First-principles data

r²SCAN+rVV10 with HSE06 band edges predicts that Va(Hg) in Hg4MgS5 (I-4m2) (at (0, 0, 0.2) on a 4e lattice site) (remark: further charges may be stable) has a charge-state transition level (+2/+4) referenced to the VBM of 0.28 eV, a charge-state transition level (+2/+4) under the CBM of 0.68 eV, a charge-state transition level (−2/+2) referenced to the VBM of 0.58 eV and a charge-state transition level (−2/+2) under the CBM of 0.38 eV.

PBE0 predicts that Be on B's site next to a vacancy of B in h-BN (P63/mmc) (remark: Be_B–v_B(0) can rearrange into a lower defect; Be_B–v_B(0) has rearranged away from the named sites; Be_B–v_B can rearrange into a lower defect) has a charge-state transition level (−1/0) referenced to the VBM of 2.22 eV.

HSE06 hybrid DFT predicts that Va(S) in GeS7Sb4 (P21/m) (at (0.54, 0.25, 0.32) on a 2e lattice site) (remark: further charges may be stable) has a charge-state transition level (−2/+2) referenced to the VBM of 1.07 eV and a charge-state transition level (−2/+2) under the CBM of 0.56 eV.

HSE06 hybrid DFT predicts that Zr(Hf) in Hf3O8Zr (P1) (at (0, 0, 0), Wyckoff 1a) has a charge-state transition level (−1/0) referenced to the VBM of 5.69 eV and a charge-state transition level (−1/0) under the CBM of 0.09 eV.

r2SCAN meta-GGA predicts that the Mg(Si)-Cu(i) associate in low quartz (silica) (remark: the host may rearrange around Mg_Si–Cu_i(-3); Mg_Si–Cu_i(-3) may not be converged; Mg_Si–Cu_i can rearrange into a lower defect) has a charge-state transition level (−3/−1) referenced to the VBM of 6.61 eV.

HSE06 hybrid DFT predicts that O(i) in BaO3Sr2 (Immm) (remark: further charges may be stable) has a charge-state transition level (−2/0) referenced to the VBM of 2.45 eV and a charge-state transition level (−2/0) under the CBM of 1.48 eV.

r²SCAN with HSE06 band edges gives Sr(i) in monoclinic strontium metaniobate (remark: further charges may be stable) a charge-state transition level (+1/+2) referenced to the VBM of 4.05 eV.

r²SCAN with HSE06 band edges gives F(O) in Cd2O3Zn (Imm2) (Wyckoff position 4d (0, 0.15, 0.78)) (remark: further charges may be stable; Its formation energy is below zero at every Fermi level, so either the crystal takes up this defect in bulk, or a competing phase that would limit it isn't listed) a charge-state transition level (0/+1) referenced to the VBM of 1.25 eV and a charge-state transition level (0/+1) under the CBM of 0.01 eV.

DD-RSH-CAM predicts that Va(N) in Hf2N2O (P1) (at (0.74, 0.49, 0.95), Wyckoff 1a) has a charge-state transition level (+2/+3) referenced to the VBM of 1.82 eV, a charge-state transition level (+2/+3) under the CBM of 1.72 eV, a charge-state transition level (+1/+2) referenced to the VBM of 2.21 eV, a charge-state transition level (+1/+2) under the CBM of 1.33 eV, a charge-state transition level (0/+1) referenced to the VBM of 3.26 eV and a charge-state transition level (0/+1) under the CBM of 0.27 eV.

DD-RSH-CAM predicts that Sb(In) in AlInSb2 (R3m) has a charge-state transition level (+1/+2) referenced to the VBM of 0.45 eV and a charge-state transition level (+1/+2) under the CBM of 0.77 eV.

r²SCAN with HSE06 band edges predicts that Cu(Be) in wurtzite beryllium oxide has a charge-state transition level (−3/−1) referenced to the VBM of 9.34 eV and a charge-state transition level (−3/−1) under the CBM of 0.23 eV.

HSE06 hybrid DFT gives Cr(Al) in brownmillerite dicalcium aluminate (at (0, 0, 0.49), Wyckoff 4a) a charge-state transition level (0/+1) referenced to the VBM of 1.08 eV, a charge-state transition level (0/+1) under the CBM of 4.27 eV, a charge-state transition level (−1/0) referenced to the VBM of 4.24 eV and a charge-state transition level (−1/0) under the CBM of 1.11 eV.

r²SCAN with HSE06 band edges gives F(O) in potassium beryllium phosphate (Pna21) (at (0.01, 0.59, 0.01), Wyckoff 4a) a charge-state transition level (−1/+1) referenced to the VBM of 4.36 eV and a charge-state transition level (−1/+1) under the CBM of 2.85 eV.

r²SCAN with HSE06 band edges predicts that Bi(Zn) in indium gallium zinc oxide (R3m) (remark: further charges may be stable) has a charge-state transition level (+2/+3) referenced to the VBM of 0.65 eV, a charge-state transition level (+2/+3) under the CBM of 2.36 eV, a charge-state transition level (+1/+2) referenced to the VBM of 1.14 eV, a charge-state transition level (+1/+2) under the CBM of 1.87 eV and a charge-state transition level (0/+1) under the CBM of 0.03 eV.

PBE0 predicts that the Ca(Y)-Ca(Y) associate in cubic yttrium oxide (Ia-3) has a charge-state transition level (−2/0) referenced to the VBM of 1.51 eV.

r²SCAN with HSE06 band edges gives Sb(Li) in lithium orthoantimonate (P2/c) (at (0, 0.07, 0.25) on a 2e lattice site) (remark: further charges may be stable) a charge-state transition level (+2/+4) referenced to the VBM of 2.38 eV and a charge-state transition level (+2/+4) under the CBM of 2.76 eV.